Simulation summary

Task: estimate the r²SCAN result for La2Ni4InAl [P-3m1].
Answer: energy above the hull (EAH) 74 meV atom⁻¹, cohesive energy Ec 4.47 eV atom⁻¹, density of states at the Fermi energy 0.68 per eV per atom, γ_bare 12.80 mJ/(mol K²) and ρ_calc 7.02 g/cm³

Task: estimate the r²SCAN+rVV10 result for PdGeBi [C2/m].
Answer: energy above the hull (EAH) 122 meV atom⁻¹, cohesive energy Ec 3.85 eV atom⁻¹, density of states at the Fermi energy 0.38 per eV per atom, γ_bare 2.64 mJ/(mol K²), ρ_calc 9.69 g/cm³ and formation energy with SOC -0.149 eV atom⁻¹